Simulation summary

r2SCAN meta-GGA run on RhVO4 (I41md) finished: unit-cell volume = 242.9 Å³, number of atoms in the cell = 24
DFT (PBEsol) run on Ca3Ag2Al (P4/mmm) finished: unit-cell volume (6 atoms) = 146.2 Å³
r2SCAN+rVV10 run on AuLi₂P (C2/c) finished: conventional cell volume = 283.7 Å³, number of formula units Z = 4
HSE06 hybrid DFT run on InLaTe (P4/nmm) finished: conventional cell volume = 185.1 Å³, number of formula units Z = 2
r2SCAN+rVV10 run on Tl₂Pd₃Cs (P-3m1) finished: conventional cell volume = 158.2 Å³, number of atoms in the cell = 6
r2SCAN+D4 run on Li2Ag4Te3 (P21/c) finished: volume of the unit cell = 797.8 Å³, number of atoms in the cell = 36
r2SCAN meta-GGA run on YFe6Ga6 (Immm) finished: cell volume (Z = 2) = 369.7 Å³
PET-MAD-S 1.6 (machine-learned potential) run on GeBi₂Te₄ (I-4m2) finished: conventional cell volume = 471.7 Å³, number of atoms in the cell = 14, volume per atom = 33.69 Å³
PET-MAD-S 1.6 (machine-learned potential) run on Sn₅Li₂ (P4/mbm) finished: volume of the conventional unit cell = 328.9 Å³, number of atoms in the cell = 14
DFT (PBE) run on hexagonal antiperovskite Ba3NSb (P63/mmc) finished: unit cell volume = 337.1 Å³, number of formula units Z = 2
PET-MAD-S 1.6 (machine-learned potential) run on TiWAlC (P-6m2) finished: unit cell volume = 107.0 Å³, number of atoms in the cell = 8
HSE06 hybrid DFT run on Sn₆SeTe₅ (C2/m) finished: cell volume V (24 atoms) = 767.8 Å³, volume per atom = 31.99 Å³
r2SCAN meta-GGA run on Hg₃MgS₄ (Pm) finished: cell volume (8 atoms) = 201.7 Å³
r2SCAN meta-GGA run on ZnMgSSe (P6₃mc) finished: volume of the conventional unit cell = 181.7 Å³, number of formula units Z = 2, volume per atom = 22.71 Å³
r2SCAN meta-GGA run on TiZrMo₂N₄ (P4mm) finished: unit cell volume = 83.52 Å³, number of formula units Z = 1
r2SCAN meta-GGA run on GeSi₂O₆ (C2/c) finished: unit-cell volume = 502.9 Å³, number of formula units Z = 4
DFT (PBE) run on Ag₄Hg₂Cl₅Br (P3m1) finished: unit-cell volume = 385.2 Å³, number of atoms in the cell = 12
DFT (PBE) run on θ-tantalum nitride finished: unit cell volume (Z = 1) = 21.60 Å³
DFT (PBEsol) run on AlCu (Pm-3m) finished: unit cell volume = 25.88 Å³, number of atoms in the cell = 2
r2SCAN meta-GGA run on Au₄ICl₇ (P1) finished: volume of the conventional unit cell = 371.9 Å³, number of atoms in the cell = 12
r2SCAN+D3(BJ) run on Ta3W3Li4 (Amm2) finished: cell volume = 323.8 Å³, number of formula units Z = 2, volume per atom = 16.19 Å³
DFT (PBE) run on GaYCaO₄ (I4mm) finished: volume of the unit cell = 171.8 Å³, number of atoms in the cell = 14
r2SCAN meta-GGA run on GaWCo₂ (Fm-3m) finished: unit-cell volume = 201.6 Å³, number of atoms in the cell = 16
DFT (PBEsol) run on Zn₂Zr₄S (C2/m) finished: unit-cell volume (14 atoms) = 263.1 Å³
PET-OMat-S (machine-learned potential) run on CuIr₂La₂ (Immm) finished: cell volume V (Z = 2) = 216.6 Å³
DFT (PBEsol) run on TiScP (P4/nmm) finished: unit-cell volume = 96.80 Å³, number of atoms in the cell = 6
r2SCAN+rVV10 run on Zn₃Ni₂Mg (P6/mmm) finished: conventional cell volume = 83.85 Å³, number of formula units Z = 1
SCAN+rVV10 run on molybdenum diselenide (MoSe₂) (P6₃mc) finished: conventional cell volume = 121.1 Å³, number of atoms in the cell = 6
MACE-MPA-0 (machine-learned potential) run on In₂LiSr₃ (P2/m) finished: cell volume (Z = 1) = 208.4 Å³
r2SCAN meta-GGA run on NaB₄CN₃ (Cmcm) finished: unit cell volume = 416.9 Å³, number of atoms in the cell = 36
r2SCAN meta-GGA run on cadmium silicon phosphide chalcopyrite finished: unit-cell volume = 339.9 Å³, number of atoms in the cell = 16
DFT (PBE) run on tantala (Ta₂O₅) (Cmmm) finished: unit-cell volume (14 atoms) = 197.9 Å³, volume per atom = 14.13 Å³